When HfS2Cl2 (C2/m) is calculated with r²SCAN+D4, the unit cell volume is 468.0 Å³ and the number of formula units Z is 4.
We ran LDA on tetragonal Ca2O6RuTi (No. 123) and found that its cell volume (10 atoms) is 110.2 Å³.
We ran r2SCAN on Ga4BP5 (I-4m2) and found that its volume of the conventional unit cell (Z = 2) is 367.8 Å³.
We ran PET-OMat-S (machine-learned potential) on tetragonal Pt4Ti3 (No. 139) and found that its unit cell volume is 225.6 Å³ and its number of formula units Z is 2.
We ran r²SCAN+rVV10 on PbI2 (P42/mnm) and found that its volume of the unit cell is 273.7 Å³, its number of formula units Z is 2 and its volume per atom is 45.61 Å³.
We ran r²SCANh on hexagonal antiperovskite Ba3BiN and found that its cell volume (Z = 2) is 343.2 Å³.
When Mg2HfTiN4 (R-3m) is calculated with HSE06, the conventional cell volume (hexagonal axes) is 251.0 Å³ and the number of formula units Z is 3.
We ran r²SCAN+rVV10 on La2PI (R-3m) and found that its cell volume V (hexagonal axes, Z = 3) is 372.2 Å³.
We ran PBEsol on Ta3Ru3GeSi2 (P-62m) and found that its volume of the unit cell is 132.2 Å³, its number of formula units Z is 1 and its volume per atom is 14.68 Å³.
We ran PBEsol on Zr3RhGa5 (P-62m) and found that its cell volume V is 151.6 Å³, its number of formula units Z is 1 and its volume per atom is 16.85 Å³.
When monoclinic C2Ta5Zr (No. 12) is calculated with r2SCAN, the volume of the conventional unit cell (16 atoms) is 248.6 Å³ and the volume per atom is 15.54 Å³.
We ran PET-OMat-S (machine-learned potential) on monoclinic CuY2Zn2 (No. 12) and found that its conventional cell volume is 418.1 Å³, its number of atoms in the cell is 20 and its volume per atom is 20.90 Å³.